Computed values

Within r2SCAN with HSE06 band edges, Si_{Ga} in Cu2GaAlSe2S2 in C2, monoclinic (remark: further charges may be stable) is found to have a ZPL position for hole capture by a center of charge -1 of 1.87 eV, a reorganization energy for hole capture by the q = -1 defect of 0.73 eV, a mean phonon energy Eph for capture of a hole by the -1 charge state of 16 meV, a lower limit of the Huang-Rhys parameter for hole capture at q = -1 of 44.7, a classical activation energy for non-radiative capture of a hole by the defect with charge -1 of 0.45 eV and a photoluminescence peak energy for radiative recombination of a valence-band hole with the defect in charge state -1 of 1.14 eV.

amorphous W56N39Si5 was studied in DFT (r2SCAN) (remark: a learned potential made the glass), where its specific mass equals 13.9 g/cm3.

Within hybrid DFT (HSE06), N_{O} in C6H3Cl2OTl in P2_1/c, monoclinic (remark: further charges may be stable) is found to have a trap level Et − Ev (0/-) of 1.65 eV and a trap depth Ec − Et (0/-) of 2.14 eV.

Within r2SCAN+rVV10, BaMg2Sb2 in I4/mmm, tetragonal (at 600 K) is found to have a cutoff frequency for 50% of the phonon heat transport in 100 nm grains of 65 1/cm and a cutoff frequency for 90% of the phonon heat transport in 100 nm grains of 253 1/cm.